Calculations on rhombohedral K4CeY3Se8 [R-3m] with HSE06 yield a calculated E_gap of 2.79 eV.
Calculations on monoclinic BiRh3S6 [P21] with r2SCAN+rVV10 yield a calculated E_gap of 0.47 eV.
Calculations on Pd2In3 [P-3m1] (-0.8% biaxial strain in the (0001) plane) with HSE06 yield a calculated E_gap of 0.00 eV.
Calculations on tetragonal Ce2CuRuSi2 [P-4m2] (+1.5% biaxial strain parallel to (001)) with r²SCAN yield a calculated E_gap of 0.00 eV.
Calculations on orthorhombic KNiBr3 [Pnma] with HSE06 yield a calculated E_gap of 3.43 eV.
With LDA, we obtain for trigonal Ga2Al2Se3S [P3m1] a calculated E_gap of 0.85 eV.
Calculations on monoclinic C12H8N2O4S [C2/c] with r2SCAN+rVV10 yield a calculated E_gap of 1.89 eV.
Calculations on CoAu2CuIn [P3m1] with r²SCAN yield a calculated E_gap of 0.00 eV.
Calculations on InGa3Al4N8 [P3m1] (at 6 GPa) with HSE06 yield a calculated E_gap of 2.69 eV.
Calculations on a randomly mixed alloy of Dy1.5Gd0.5O3 [Ia-3] with HSE06 (remark: 4f levels left out) yield a calculated E_gap of 5.37 eV.
With DD-RSH-CAM, we obtain for KScSiO4 [Pnma] a calculated E_gap of 8.15 eV.
With HSE06, we obtain for tetragonal La2MnAgAs2O2 [P-4m2] a calculated E_gap of 0.00 eV.
Experimentally, ZnO (phase not stated) has a band gap of 3.37 eV (bulk literature value). Calculations on rhombohedral ZnO [R3m] with HSE06 yield a calculated E_gap of 2.45 eV.
With r²SCAN, we obtain for orthorhombic MgAg6Zn5 [Immm] a calculated E_gap of 0.00 eV.
Calculations on monoclinic Bi(TeO3)I [P21/c] with HSE06+D3 yield a calculated E_gap of 3.37 eV.
When PbFe12O19 (P63/mmc) is measured, the band gap is 2.3 eV (n-type electrode). Calculations on hexagonal PbFe12O19 [P63/mmc] (DFT+U geometry obtained with the r2SCAN functional) with LC-ωPBE yield a calculated E_gap of 8.05 eV.